compound  symmetry  method  remark  ΔE for Te(s) release [eV atom⁻¹]
AcAuTe  No. 62  DFT-r2SCAN  the crystal is unstable  1.19